Q: What does rev-vdW-DF2 give for HfSn₂Se₃S₃ [R3]?
A: The volume of the unit cell (hexagonal axes, Z = 3) is 668.6 Å³ and the volume per atom is 24.76 Å³.